Mg3Zn8GaTe12 (P1), (1-10) surface
functional: r²SCAN
surface energy: 0.29 J/m2

trigonal Ge2Sb2Se5 (No. 164), (0001) facet
functional: r²SCAN
surface energy: 0.04 J/m2

fluorite-type CoSi2 (No. 225), (110) facet, terminated by CoSi2 over CoSi2
functional: r²SCAN
surface energy: 1.94 J/m2

orthorhombic LaYCuSi3 (No. 69), (111) facet, terminated by 2 Si over LaY
functional: r²SCAN
surface energy: 1.16 J/m2